Computed values

| crystal | symmetry | theory | result |
|---|---|---|---|
| monoclinic Bi2AlSe4Br | C2/m, No. 12 | r2SCAN+rVV10 | volume of the conventional unit cell 418.2 Å³; number of formula units Z 2 |
| trigonal SrRuIrO6 | P312, No. 149 | DFT (PBEsol) | unit cell volume (Z = 1) 122.5 Å³ |
| tetragonal chromium monoboride | - | DFT (PBE) | volume of the unit cell (16 atoms) 133.3 Å³; volume per atom 8.332 Å³ |
| trigonal Ba2SrCd2 | P-3m1, No. 164 | HISS+SOC | volume of the conventional unit cell (Z = 1) 221.3 Å³; volume per atom 44.25 Å³ |
| MgZn4SSe4 | I-4m2 | PET-OMat-S (machine-learned potential) | unit-cell volume 470.6 Å³; number of formula units Z 2 |
| monoclinic Rb2VF6 | C2/m, No. 12 | r2SCAN+U | unit cell volume 284.0 Å³; number of atoms in the cell 18 |
| SrCaHgSn | I-4m2 | BLYP | conventional cell volume 259.7 Å³; number of formula units Z 2; volume per atom 32.46 Å³ |
| orthorhombic Pd5CuAl6 | Cmmm, No. 65 | r2SCAN meta-GGA | volume of the conventional unit cell (24 atoms) 336.2 Å³ |
| orthorhombic Lu2AlO4Br | Cmcm, No. 63 | DFT (PBE) | unit cell volume (Z = 4) 459.5 Å³; volume per atom 14.36 Å³ |
| monoclinic La5Mg8Si8 | C2/m, No. 12 | r2SCAN meta-GGA | unit cell volume (42 atoms) 999.6 Å³ |
| tetragonal ScCuAg | I4mm, No. 107 | rev-vdW-DF2 | cell volume V 101.2 Å³; number of formula units Z 2 |
| tetragonal Li2Ti2NiPdIn2 | P-4m2, No. 115 | r2SCAN meta-GGA | unit-cell volume 120.8 Å³; number of atoms in the cell 8 |
| wulfenite (lead molybdate) | I41/a, No. 88 | DFT (PBEsol) | unit cell volume 352.6 Å³; number of formula units Z 4; volume per atom 14.69 Å³ |
| Hf2N2O | C2/c | r2SCAN meta-GGA | unit cell volume (20 atoms) 247.4 Å³; volume per atom 12.37 Å³ |
| monoclinic Li2BeGeO4 | Pc, No. 7 | r2SCAN meta-GGA | unit cell volume (Z = 2) 149.1 Å³ |
| orthorhombic Cu2InAlO4 | Pnnm, No. 58 | MACE-MPA-0+D3(BJ) (machine-learned potential) | unit cell volume 191.6 Å³; number of formula units Z 2 |